We ran r²SCAN+rVV10 on BeMg2Se3 (space group Cmc21, #36) and found that its total magnetic moment per formula unit is 0.00 μB.
When CrKRbO3 (space group Cmce, #64) is calculated with r2SCAN, the total magnetic moment per formula unit is 0.00 μB.
We ran r2SCAN on AcRb2F5 (space group Cmcm, #63) and found that its total magnetic moment per formula unit is 0.00 μB.
When Cr8O21 (space group P-1, #2) is calculated with HSE06, the total magnetic moment per formula unit is 0.00 μB.
When GeSeS3 (space group Pc, #7) is calculated with r²SCAN+rVV10, the total magnetic moment per formula unit is 0.00 μB.
When Mn2Cu3CoO6 (space group C2/m) is calculated with PBE+U (remark: another spin order may be lower), the total magnetic moment per formula unit is 10.00 μB.
When Cu2Co3Ru (space group Pmmm, #47) is calculated with PBEsol (remark: another spin order may be lower), the total magnetic moment per formula unit is 5.45 μB.
We ran r2SCAN on Al5CuMn4 (space group P4/mmm, #123) and found that its total magnetic moment per formula unit is 0.00 μB.
We ran r2SCAN on Co4ThLa (space group R3m, #160) and found that its total magnetic moment per formula unit is 0.00 μB.
When MnCs2I4 (space group P21/m, #11) is calculated with r²SCAN+U+rVV10, the total magnetic moment per formula unit is 0.00 μB.
We ran r²SCAN+rVV10 on o-SiP and found that its total magnetic moment per formula unit is 0.00 μB.
We ran HSE06 on SrLaZnTaO6 (space group P21) and found that its total magnetic moment per formula unit is 0.00 μB.
We ran optB86b-vdW on rhombohedral GeTe and found that its total magnetic moment per formula unit is 0.00 μB.
We ran r²SCAN+rVV10 on Sn2Ca3O7 (space group Cmc21, #36) and found that its total magnetic moment per formula unit is 0.00 μB.
When NbGaSbO5 (space group C2, #5) is calculated with r²SCAN+rVV10, the total magnetic moment per formula unit is 0.00 μB.
We ran r2SCAN on Fe8Ag (space group I4/mmm) (remark: another spin order may be lower) and found that its total magnetic moment per formula unit is 21.39 μB.
We ran r2SCAN on As2O3 (space group Cmc21, #36) and found that its total magnetic moment per formula unit is 0.00 μB.
When L12 Ni3Fe (space group Pm-3m, #221) is calculated with r2SCAN, the total magnetic moment per formula unit is 5.31 μB.
When HfTiV2O8 (space group Cm) is calculated with PBEsol (remark: another spin order may be lower), the total magnetic moment per formula unit is 2.00 μB.
When ScZnGe (space group Pnma) is calculated with PBE, the total magnetic moment per formula unit is 0.00 μB.
When Na2AgNpS4 (space group P2/m) is calculated with r2SCAN, the total magnetic moment per formula unit is 0.00 μB.
When ZnBa2I2Cl4 (space group I4/mmm, #139) is calculated with r²SCAN+rVV10, the total magnetic moment per formula unit is 0.00 μB.
When GaMnNbC (space group P-6m2, #187) is calculated with PBEsol (remark: another spin order may be lower), the total magnetic moment per formula unit is 0.94 μB.
When RhC2O5 (space group P3, #143) is calculated with r²SCAN+rVV10, the total magnetic moment per formula unit is 0.00 μB.